We ran DFT-LDA on RbTiOSe (Pmm2) (remark: another spin order may be lower) and found that its total magnetic moment per formula unit is 1.00 Bohr magnetons.

When W3Fe (R-3m) is calculated with vdW-DF, the total magnetic moment per formula unit is 0.00 Bohr magnetons.

We ran r²SCAN on Sr2Ni6B (Fm-3m) and found that its total magnetic moment per formula unit is 0.00 Bohr magnetons.

We ran HSE on PbLuO2Cl (P21/m) and found that its total magnetic moment per formula unit is 0.00 Bohr magnetons.